AgCu2GeF8 in P-1 / DFT (r2SCAN) / magnetisation 0.075 T / spin polarisation at Fermi level -100 %
ThCoSi3 in I4mm / DFT (r2SCAN) / states at the Fermi level 0.31 per eV per atom
ordered Hf0.5Zr0.5O2 in Cmmm, C_Zr defect / r2SCAN with HSE06 band edges / transition level below conduction band (+4/+1) 4.57 eV / transition level above valence band (+1/0) 0.93 eV / transition level below conduction band (+1/0) 4.37 eV / transition level above valence band (0/-2) 4.30 eV / transition level below conduction band (0/-2) 0.99 eV
BaCaMnO4 in I4mm, +1.5% uniaxial strain along [001], other dimensions held / DFT (PBEsol) (remark: doubtful) / hole mass (harmonic mean over directions) 1.732 m_e
Cd2Mg2SSe3 in P3m1 / r2SCAN0 / calculated smallest direct gap 3.281 eV
rhombohedral BaBiO3, [0001] axis strained uniaxially by +0.8% / rMS-RPBEl / density of states within about 0.2 eV of the Fermi level 0.086 states/eV per atom / energy relative to the unstrained cell 0.325 meV/atom / uniaxial stress, positive in tension 0.933 GPa
SrAgIn2Sn in I4mm / DFT (PBEsol) / formation energy -0.4 eV/atom
Sn2BiNbO6 in R3, +4.5% uniaxial strain along [11-20] / DFT-LDA (remark: doubtful) / electron effective mass 1.20 m_e
Ba2Sr3Al9 in R-3m / DFT (r2SCAN) / wavelength (dip in reflectance) 670 nm / reflectance (dip in reflectance) 53 %
Zr6Ta2NbC2N7 in R3m, (01-15) face / DFT (r2SCAN) / surface energy 2.2 J/m2
Be2GeSiN4 in P-4m2, (101) face / DFT (r2SCAN) (remark: may be polar) / surface energy 3.0 J/m2
C7H14ClNO2 in P2_1/m / hybrid DFT (HSE06) / calculated least direct gap 6.69 eV / calculated band gap with spin-orbit coupling 6.69 eV